Calculated properties

r2SCAN meta-GGA gives Mn1 Pt1 Rh1 Sn1 in F$\bar{4}$3m a cell volume V (Z = 4) of 254.2 Å³.
r2SCAN meta-GGA predicts that Mg2 Pb1 S4 Sn1 in P2/m has a unit cell volume of 173.1 Å³ and a number of atoms in the cell of 8.
DFT (PBE) gives Pb2 S1 Te1 in R$\bar{3}$m a cell volume V (hexagonal axes) of 375.2 Å³ and a number of formula units Z of 3.
HSE06 hybrid DFT predicts that CsGaOCl2 in Pbcm has a conventional cell volume of 560.0 Å³ and a number of atoms in the cell of 20.
DFT (PBE) gives LuCoGa5 in P4/mmm a unit cell volume of 118.9 Å³, a number of formula units Z of 1 and a volume per atom of 16.99 Å³.
WC gives Fe6PbSi in R-3m a cell volume V (hexagonal axes) of 295.5 Å³, a number of atoms in the cell of 24 and a volume per atom of 12.31 Å³.
HSE06 hybrid DFT predicts that Sr3OTe2 in P-3m1 has a volume of the conventional unit cell of 178.0 Å³ and a number of formula units Z of 1.
r2SCAN meta-GGA predicts that rhombohedral KNbO$_3$ in R3m has a conventional cell volume (hexagonal axes, 15 atoms) of 195.2 Å³.
RPBE+D3 predicts that Au in Im$\bar{3}$m has a unit cell volume of 37.10 Å³ and a number of atoms in the cell of 2.
DFT (PBEsol) predicts that La1 Pt1 Sb1 in F$\bar{4}$3m has a conventional cell volume of 309.3 Å³ and a number of formula units Z of 4.
r²SCAN+rVV10 gives Bi1 Br1 Mg2 in R3m a cell volume V (hexagonal axes) of 396.4 Å³ and a number of formula units Z of 3.
r2SCAN meta-GGA predicts that Y11Cu4Al9 in Cmmm has a conventional cell volume (48 atoms) of 1058 Å³.
rev-vdW-DF2 gives N4 Ti1 W1 Zr2 in Pmm2 a cell volume V (Z = 1) of 86.39 Å³.
DFT (PBEsol) gives Cd3 O4 Zn1 in Pm$\bar{3}$m a volume of the conventional unit cell of 97.86 Å³ and a number of formula units Z of 1.
MACE-MPA-0 (machine-learned potential) gives Au1 O1 in C2/c a conventional cell volume (16 atoms) of 268.5 Å³.
BEEF-vdW predicts that Mo1 N6 W2 in C222 has a unit cell volume (18 atoms) of 380.9 Å³.
r2SCAN meta-GGA gives O6 Tl1 U1 V1 in C2 a unit cell volume (Z = 2) of 332.8 Å³.
r2SCAN meta-GGA gives C1 Ga1 Ru1 in P2$_1$/m a unit cell volume (Z = 4) of 150.4 Å³.
PET-OMAD-S (machine-learned potential) predicts that Mo2 N1 in R$\bar{3}$m has a unit cell volume (hexagonal axes, 9 atoms) of 104.7 Å³.
r²SCANh predicts that Ag8 Al7 Ga1 O16 in P1 has a cell volume V (32 atoms) of 409.0 Å³.
DFT (PBEsol) predicts that Fe1 Mo2 in Fmmm (remark: doubtful: the cells may differ in a second way, such as a distortion that only some of them made, so their differences needn't come from the stated change) has a cell volume (12 atoms) of 162.3 Å³.
PET-OMAD-S (machine-learned potential) predicts that Sc2GeSe in R-3m has a volume of the unit cell (hexagonal axes, 12 atoms) of 241.3 Å³ and a volume per atom of 20.11 Å³.
DFT-LDA gives Al1 Au1 Cu1 Zn1 in F$\bar{4}$3m a unit cell volume (16 atoms) of 220.9 Å³ and a volume per atom of 13.80 Å³.
DFT (PBEsol) predicts that Se1 Te1 in P2$_1$2$_1$2$_1$ has a volume of the unit cell (Z = 8) of 455.9 Å³.